First-principles data

Calculations on Sn₂(PO₄)Cl in Ama2, orthorhombic with r2SCAN+rVV10 yield a formation energy per atom of -1.89 eV per atom.
With DFT (r2SCAN), we obtain for LuMnPt in P-62m a volumetric mass density of 12.20 g/cm3, a cohesive energy of 5.34 eV per atom and an electronic DOS g(EF) of 0.62 per eV per atom.
With DFT-PBE, we obtain for MnCuZn in I4mm, tetragonal a formation energy per atom of 0.06 eV per atom.
Calculations on Sn substituting for In in Pt2CuIn in P4/mmm (12.5% Sn) with DFT-PBE yield an electronic density of states near the Fermi level (within about 0.4 eV) of 0.279 states/eV per atom.
Calculations on ZnTiN2 in I-42d with DFT (r2SCAN) yield an atomic volume of 11.9 Å³ per atom.
Calculations on MgGeSb2I4 in P3m1 with HSE06+D3 yield a net magnetization of 0.00 Bohr magnetons per atom.
With PBEsol, we obtain for Si: silicon with 3 B and 1 Ga added, and 3 Si removed, structure 30005f an energy relative to the starting structure of -0.69 eV.
Calculations on Mo₂CrB₂ in P4/mbm, tetragonal with DFT (r2SCAN) yield a max. atomic moment of 0.90 Bohr magnetons and an unsigned degree of spin polarisation at EF of 0.0 %.
Calculations on Ti3VO6 in C2 with r2SCAN+U+rVV10 (remark: the magnetic order is undecided) yield a max. atomic moment of 2.10 Bohr magnetons, a saturation magnetic polarisation Js of 0.00 T and an energy advantage of parallel spin alignment over the best alternative arrangement of -1.7 meV per magnetic atom.
Calculations on Cs₄Au₃Cl in Im-3m, cubic with DFT-PBE yield a volumetric mass density of 5.89 g/cm3, a formation energy ΔEcp relative to the most competing phases of 23 meV/atom and a cohesive energy of 2.40 eV per atom.
Calculations on BaNi3As3 in Pm-3n with DFT-PBE yield an atomic volume of 20.1 Å³ per atom.
With r2SCAN+rVV10, we obtain for MgAgSb in F-43m, cubic a volumetric mass density of 5.79 g/cm3, a formation energy ΔEcp relative to the most competing phases of 48 meV/atom and a cohesive energy of 2.82 eV per atom.
With DFT (r2SCAN), we obtain for Sn3Sb5 in P-3m1 a volumetric mass density of 6.40 g/cm3, a formation energy ΔEcp relative to the most competing phases of 61 meV/atom, a cohesive energy of 2.77 eV per atom and an electronic DOS g(EF) of 0.41 per eV per atom.
With hybrid DFT (HSE06), we obtain for WOBr₄ in I4, tetragonal a theoretical VBM–CBM gap of 1.88 eV.
Calculations on Ca3(CN2)S2 in C2/m with r2SCAN+U, scaled to measurement yield an Eem(Mn²⁺) from r²SCAN+U of 2.08 eV.
Calculations on AgCdBS₃ in C222₁, orthorhombic with r2SCANh yield a net magnetization of 0.00 Bohr magnetons per atom.
Calculations on the (111) surface of platinum with RPBE with the computational hydrogen electrode yield a η(ORR) of 0.524 V and a HER overpotential of 0.17 V.
With DFT-PBE, we obtain for K₂MnH₆ in Fm-3m, cubic a net magnetization of 0.00 Bohr magnetons per atom.
As measured, unstrained ZnTe (F-43m) has a hole mass of 0.68 m_e. Calculations on ZnTe in F-43m (+3.6% biaxial strain in the (001) plane) with DFT (LDA) yield a harmonic mean of the directional hole effective masses of 0.166 m_e, an E_strained − E_unstrained of 14.54 meV/atom and a mean biaxial stress (tension positive) of 2.344 GPa.
Measurements on Nd2Ge2O7 (phase not stated) find a density of 6.16 g/cm³. Calculations on Nd₂Ge₂O₇ in P2₁/c, monoclinic with DFT (r2SCAN) yield a volumetric mass density of 6.22 g/cm3 and a formation energy ΔEcp relative to the most competing phases of 15 meV/atom.
When unstrained VC (NaCl type, Fm-3m) is measured, the band gap is 0 eV (a metal, no gap). With rev-vdW-DF2, we obtain for VC in Fm-3m, cubic (fixed TiC cell) a theoretical VBM–CBM gap of 0.00 eV.
With r2SCAN, averaged at 300 K, we obtain for KNa₂Sb in Fm-3m, cubic an average hole effective mass of 0.928 m_e.
With r2SCAN+U, we obtain for FeV₂SbO₈ in Cmmm, orthorhombic a max. atomic moment of 3.99 Bohr magnetons, a saturation magnetic polarisation Js of 0.00 T and an energy advantage of parallel spin alignment over the best alternative arrangement of -34 meV per magnetic atom.
Calculations on half-Heusler ScPdSb (at 3 GPa) with DFT-PBEsol (remark: without LO-TO splitting) yield a highest optical phonon frequency at Γ of 230 cm^-1.